Computed values

PET-MAD-S 1.6 (machine-learned potential) gives orthorhombic Zn₅IrPd₁₀ (Immm) a unit cell volume of 456.7 Å³, a number of atoms in the cell of 32 and a volume per atom of 14.27 Å³.